DFT results

Sr2SBr2 (P6_3mc, hexagonal) by DFT-r2SCAN → cell volume V (10 atoms) 337.6 Å³
RbLiAgF6 (P-31c) by DFT-r2SCAN → cell volume V 294.9 Å³, number of atoms in the cell 18
MnRuP (Pnma, orthorhombic) by DFT-PBE → cell volume V (Z = 4) 159.6 Å³
LaAgSeS (P3m1, trigonal) by SevenNet-0 (machine-learned potential) → cell volume V 332.9 Å³, number of formula units Z 3, volume per atom 27.74 Å³
Pb3O4 (Pbam, orthorhombic) by PET-MAD-S 1.6 (machine-learned potential) → cell volume V 237.7 Å³, number of formula units Z 2
InBr (Cmcm, orthorhombic) by PBE0 → cell volume V (8 atoms) 271.0 Å³, volume per atom 33.87 Å³
Zn3AlSbTe3 (R3m, rhombohedral) by r2SCAN+rVV10 → cell volume V (hexagonal axes, 24 atoms) 683.5 Å³
Ti4CuN2 (Cmcm, orthorhombic) by DFT-r2SCAN → cell volume V (Z = 4) 336.0 Å³, volume per atom 12.00 Å³
HfSeTe (P3m1, trigonal) by SCAN+rVV10 → cell volume V 83.38 Å³, number of atoms in the cell 3
Pd7Sb (Fm-3m) by DFT-PBEsol → cell volume V 484.7 Å³, number of atoms in the cell 32
Sn2C8(P2O7) (P1, triclinic) by r2SCAN+rVV10 → cell volume V (19 atoms) 275.7 Å³
ZnSnS (P21) by r2SCAN+rVV10 → cell volume V (78 atoms) 1900 Å³
WTiCSi (R3m) by DFT-r2SCAN → cell volume V (hexagonal axes) 156.4 Å³, number of formula units Z 3
alpha-GeTe by vdW-DF3-opt2 → cell volume V (hexagonal axes) 164.4 Å³, number of atoms in the cell 6, volume per atom 27.40 Å³
Sr2CaInN (P4/mmm, tetragonal) by LAK → cell volume V (Z = 1) 142.8 Å³
BaAgP (P6_3/mmc, hexagonal) by r2SCAN+rVV10 → cell volume V 154.3 Å³, number of formula units Z 2, volume per atom 25.71 Å³